Compound & Space group & Functional & Remark & Result \\
\hline
Bi2GaZr3Ta3 & P-62m & LDA & doubtful: the cell's symmetry or starting geometry may have kept it from a lower structure & conventional cell volume 181.4 Å³; number of formula units Z 1; volume per atom 20.16 Å³ \\
Bi3Ir4Sb2S3 & R3 & r²SCAN+rVV10 & - & conventional cell volume (hexagonal axes) 726.5 Å³; number of formula units Z 3 \\
t-hafnium dioxide & - & PBE & - & conventional cell volume 68.12 Å³; number of atoms in the cell 6 \\
Mo2S2SeTe & P3m1 & PBE+D3(BJ) & - & conventional cell volume 116.8 Å³; number of formula units Z 1 \\